BFe2O6Rh (#14) by r2SCAN+U → cell volume (Z = 4) 387.6 Å³, volume per atom 9.690 Å³
Cs3BiCl6 (cesium hexachlorobismuthate(III)) (#14) by r2SCAN+rVV10 → unit-cell volume (Z = 2) 757.4 Å³
CaCl2I2Rb2 (#139) by DFT-LDA → volume of the conventional unit cell 483.3 Å³, number of atoms in the cell 14
IrMoO5 (#38) by GGA-PBEsol → unit cell volume (14 atoms) 180.2 Å³
MoO6Re (#99) by r²SCAN → volume of the unit cell 107.8 Å³, number of atoms in the cell 8, volume per atom 13.47 Å³
CdGa2O4 (cadmium gallate) (#82) by MACE-MPA-0 (machine-learned potential) → volume of the conventional unit cell (14 atoms) 211.0 Å³
F6LuNaRb2 (#87) by SevenNet-l3i5 (machine-learned potential) → cell volume (Z = 2) 351.7 Å³
InO4PZn (#33) by r2SCAN+rVV10 → volume of the conventional unit cell (Z = 4) 411.0 Å³
anti-Ruddlesden–Popper Bi2Ca4O by r2SCAN+rVV10 → volume of the unit cell 365.0 Å³, number of atoms in the cell 14
C14H22Cl4N2NiO10 (#2) by r2SCAN+rVV10 → cell volume (Z = 1) 531.1 Å³, volume per atom 10.02 Å³
Hg3ZnCl4 (P-1) by r2SCAN+D4 → unit-cell volume 420.3 Å³, number of formula units Z 2, volume per atom 26.27 Å³
Br2I2Li2Zn (#1) by PET-MAD-S 1.6 (machine-learned potential) → cell volume V (7 atoms) 216.4 Å³, volume per atom 30.91 Å³
AlCl6Cs2Li (#225) by PBE0 → volume of the unit cell 1040 Å³, number of formula units Z 4
C11H13ClN2O (P-1) by rVV10 → unit cell volume (56 atoms) 528.7 Å³
AlB2-type tantalum diboride (#191) by optB88-vdW → unit cell volume (Z = 1) 27.90 Å³
MnPRb (#129) by DFT-LDA (remark: doubtful: this method may have relaxed the cell to another structure than the given one) → unit cell volume (6 atoms) 151.3 Å³, volume per atom 25.22 Å³
AuCa2P (#225) by PET-MAD-S 1.6 (machine-learned potential) → cell volume (16 atoms) 360.6 Å³
NbS4 (#2) by HSEsol → cell volume 249.6 Å³, number of formula units Z 2
Mn2C (P63/mmc) by HSE → unit cell volume (6 atoms) 50.55 Å³, volume per atom 8.425 Å³
NiCo (Pm-3m) by mBEEF → unit cell volume (2 atoms) 22.14 Å³
SnGeSe2 (R-3m) by OFR2 → unit cell volume (hexagonal axes) 287.1 Å³, number of formula units Z 3, volume per atom 23.93 Å³
CsH2K (#129) by r2SCAN+rVV10 → volume of the unit cell 226.6 Å³, number of atoms in the cell 8, volume per atom 28.32 Å³
RbMnFeCl6 (Pmmm) by r2SCAN+U+rVV10 → unit cell volume (9 atoms) 234.2 Å³, volume per atom 26.02 Å³
Ir6LaNd2 (#74) by r²SCAN → unit cell volume 676.1 Å³, number of atoms in the cell 36
GeTe2Zn (#123) by GGA-PBEsol → unit cell volume (Z = 1) 96.15 Å³, volume per atom 24.04 Å³
AsCu3Te4 (#31) by r²SCAN → unit cell volume (16 atoms) 423.0 Å³
Au8Bi3Sr (#156) by r²SCAN → unit cell volume (12 atoms) 264.1 Å³, volume per atom 22.01 Å³
TiSiO4 (P2) by GGA-PBE → volume of the conventional unit cell (18 atoms) 300.6 Å³
CuGaI4 (C2) by HSE → unit cell volume (12 atoms) 484.3 Å³, volume per atom 40.36 Å³
Ge3Sc (#63) by DFT-LDA → conventional cell volume 278.9 Å³, number of atoms in the cell 16
Si3Sn (#160) by optB88-vdW → unit cell volume (hexagonal axes, 12 atoms) 287.5 Å³, volume per atom 23.96 Å³
BrCuO2Sr2 (#166) by r²SCAN → unit cell volume (hexagonal axes) 403.0 Å³, number of atoms in the cell 18